Formula & Symmetry & Case & Method & Result \\
\hline
TlIn2GaCl4 & P2/m & - & r2SCAN+rVV10 shifted to the HSE06 gap & refractive index at 589 nm (perpendicular to the ab plane) 2.51; refractive index at 589 nm (along a) 2.54; refractive index at 589 nm (along b) 2.55 \\
O5PdSe2 & C2/c & - & r2SCAN+rVV10 & energy above hull 0.0 meV/atom; cohesive energy 3.74 eV/atom; density 4.98 g/cm³ \\
MoRhTi2 & Fm-3m & - & r2SCAN meta-GGA & volume 15.0 Å³ per atom \\
Al2Ca2O9Sn2 & Pbcn & V_{Sn} defect, in the growth limit that most favours this defect & r2SCAN with HSE06 band edges & formation energy with Fermi level at valence band top (charge +3) 3.90 eV; formation energy with Fermi level at valence band top (charge +2) 3.82 eV; formation energy with Fermi level at valence band top (charge +1) 5.17 eV; formation energy with Fermi level at valence band top (charge 0) 7.15 eV; formation energy with Fermi level at valence band top (charge -1) 9.85 eV \\